According to r²SCAN with spin–orbit coupling, BiCu<sub>2</sub>AlSe<sub>4</sub> (space group #121) (remark: The undoped crystal's own electrons and holes change the coefficient by 10 μV/K or more up to 10¹⁹ per cm³ at 300 K, up to 10²⁰ at 600 K and up to 10²⁰ at 900 K, and the second set's often at heavier doping and lower temperature too. Those values hang on the gap, and on giving electrons and holes the same relaxation time. r2SCAN usually makes a gap too narrow. HSE06 gives these bands a gap of 0.38 eV) has a undoped Seebeck coefficient (300 K) of 106 μV/K, a undoped Seebeck coefficient (600 K) of 63 μV/K and a undoped Seebeck coefficient (900 K) of 24 μV/K. According to HSE06 with spin–orbit coupling, Rb<sub>2</sub>LiAlBi<sub>2</sub> (space group #72) has a undoped Seebeck coefficient (b, 600 K) of -542 μV/K and a undoped Seebeck coefficient (b, 900 K) of -414 μV/K. At the r²SCAN with spin–orbit coupling level, Ca<sub>3</sub>SnH<sub>2</sub> (space group #63) (remark: The undoped crystal's own electrons and holes change the coefficient by 10 μV/K or more up to 10¹⁹ per cm³ at 600 K and up to 10²⁰ at 900 K, and the second set's often at heavier doping and lower temperature too. Those values, of which some even have their sign reversed, hang on the gap, and on giving electrons and holes the same relaxation time. r2SCAN usually makes a gap too narrow. HSE06 gives these bands a gap of 0.51 eV) shows a undoped Seebeck coefficient (300 K) of -173 μV/K, a undoped Seebeck coefficient (600 K) of -167 μV/K and a undoped Seebeck coefficient (900 K) of -164 μV/K. At the HSE06 with spin–orbit coupling level, Sc2Te3 (space group P21/m) shows a undoped Seebeck coefficient (best conducting, 900 K) of -32 μV/K, a undoped Seebeck coefficient (second, 600 K) of 26 μV/K and a undoped Seebeck coefficient (second, 900 K) of 26 μV/K. According to r²SCAN with spin–orbit coupling, hafnium disulfide (space group #194) (remark: The undoped crystal's own electrons and holes change the coefficient by 10 μV/K or more up to 10¹⁸ per cm³ at 900 K, and the second set's often at heavier doping and lower temperature too. Those values hang on the gap, and on giving electrons and holes the same relaxation time. r2SCAN usually makes a gap too narrow. HSE06 gives these bands a gap of 1.82 eV) has a undoped Seebeck coefficient (a, 900 K) of -332 μV/K and a undoped Seebeck coefficient (c, 900 K) of 342 μV/K. According to HSE06 with spin–orbit coupling, As2SeS2 (space group P21/c) has a undoped Seebeck coefficient (900 K) of -396 μV/K. According to HSE06 with spin–orbit coupling, Ca<sub>3</sub>InP<sub>3</sub> (space group #62) has a undoped Seebeck coefficient (900 K) of -433 μV/K. At the HSE06 with spin–orbit coupling level, cadmium diarsenide (space group #98) shows a undoped Seebeck coefficient (a, 600 K) of -271 μV/K, a undoped Seebeck coefficient (a, 900 K) of -223 μV/K, a undoped Seebeck coefficient (c, 600 K) of -486 μV/K and a undoped Seebeck coefficient (c, 900 K) of -355 μV/K. At the HSE06 with spin–orbit coupling level, rhombohedral Sb2Se3 (space group R-3m) shows a undoped Seebeck coefficient (300 K) of -82 μV/K and a undoped Seebeck coefficient (600 K) of -36 μV/K. At the r²SCAN with spin–orbit coupling level, PbNb<sub>3</sub>S<sub>6</sub> (space group #193) (remark: The undoped crystal's own electrons and holes change the coefficient by 10 μV/K or more up to 10²¹ per cm³ at 300 K, up to 10²¹ at 600 K and up to 10²¹ at 900 K, and the second set's often at heavier doping and lower temperature too. Those values hang on the overlap, and on giving electrons and holes the same relaxation time. r2SCAN can close a real gap. HSE06 gives these bands no gap) shows a undoped Seebeck coefficient (300 K) of 15 μV/K, a undoped Seebeck coefficient (600 K) of 29 μV/K and a undoped Seebeck coefficient (900 K) of 41 μV/K. According to r²SCAN with spin–orbit coupling, ordered Mg<sub>0.4</sub>Cd<sub>0.2</sub>Zn<sub>0.4</sub>Te (space group #119) has a undoped Seebeck coefficient (900 K) of -657 μV/K. At the r²SCAN with spin–orbit coupling level, Ba<sub>2</sub>AgSi<sub>3</sub> (space group #70) (remark: The undoped crystal's own electrons and holes change the coefficient by 10 μV/K or more up to 10¹⁹ per cm³ at 300 K, up to 10²⁰ at 600 K and up to 10²¹ at 900 K, and the second set's often at heavier doping and lower temperature too. Those values, of which some even have their sign reversed, hang on the gap, and on giving electrons and holes the same relaxation time. r2SCAN usually makes a gap too narrow) shows a undoped Seebeck coefficient (300 K) of -2 μV/K, a undoped Seebeck coefficient (600 K) of -52 μV/K and a undoped Seebeck coefficient (900 K) of -70 μV/K. According to HSE06 with spin–orbit coupling, CuScHfSe4 (space group Imma) has a undoped Seebeck coefficient (a, 300 K) of -44 μV/K, a undoped Seebeck coefficient (a, 600 K) of -45 μV/K, a undoped Seebeck coefficient (a, 900 K) of -43 μV/K, a undoped Seebeck coefficient (b, 300 K) of -289 μV/K, a undoped Seebeck coefficient (b, 600 K) of -134 μV/K and a undoped Seebeck coefficient (b, 900 K) of -81 μV/K. According to HSE06 with spin–orbit coupling, InSbSe (space group Pm) has a undoped Seebeck coefficient (900 K) of -227 μV/K. At the r²SCAN with spin–orbit coupling level, FeRuTe4 (space group P2/m) (remark: The undoped crystal's own electrons and holes change the coefficient by 10 μV/K or more up to 10¹⁹ per cm³ at 600 K and up to 10²⁰ at 900 K, and the second set's often at heavier doping and lower temperature too. Those values hang on the gap, and on giving electrons and holes the same relaxation time. r2SCAN usually makes a gap too narrow) shows a undoped Seebeck coefficient (300 K) of 382 μV/K, a undoped Seebeck coefficient (600 K) of 147 μV/K and a undoped Seebeck coefficient (900 K) of 43 μV/K. According to r²SCAN with spin–orbit coupling, Ta<sub>2</sub>Rh<sub>2</sub>InSb (space group #122) (remark: The undoped crystal's own electrons and holes change the coefficient by 10 μV/K or more up to 10¹⁹ per cm³ at 900 K, and the second set's often at heavier doping and lower temperature too. Those values hang on the gap, and on giving electrons and holes the same relaxation time. HSE06 gives these bands a gap of 1.21 eV) has a undoped Seebeck coefficient (600 K) of -163 μV/K and a undoped Seebeck coefficient (900 K) of -179 μV/K.